We ran r²SCAN on Ti3PdC in Cmcm and found that its reflectance (450 nm) is 42 %, its reflectance (550 nm) is 48 %, its reflectance (633 nm) is 58 % and its reflectance (650 nm) is 57 %. When Sr2Pt4Ge3Si in P-4m2 is calculated with r²SCAN, the reflectance (450 nm) is 44 %, the reflectance (550 nm) is 60 %, the reflectance (633 nm) is 68 % and the reflectance (650 nm) is 68 %. When Na2Tl in C2221 is calculated with r²SCAN, the reflectance (450 nm) is 69 %, the reflectance (550 nm) is 67 %, the reflectance (633 nm) is 66 % and the reflectance (650 nm) is 65 %. When Mg5Zr3 in P4/mmm is calculated with r²SCAN, the reflectance (450 nm) is 75 %, the reflectance (550 nm) is 80 %, the reflectance (633 nm) is 81 % and the reflectance (650 nm) is 81 %.